DFT results

[r2SCAN] Ag2Li4F11 in No. 1: density = 3.71 g/cm³, cohesive energy = 3.31 eV/atom
[r2SCAN] K3Zn2F7 in I4/mmm: bulk modulus = 63 GPa
[WC] niobium gallium carbide MAX phase: density of states within about 0.2 eV of the Fermi level = 0.428 states/eV per atom
[PBEsol] Hf2Si (dihafnium silicide) in No. 140, cell parameters taken from Hf2Ga: density of states within about 0.2 eV of the Fermi level = 0.432 states/eV per atom